Formula; Space group; Functional; Volume of the conventional unit cell [Å³]; Number of formula units Z
SnIrSe4; C2/m; HSE06+D3(BJ); 260.0; 2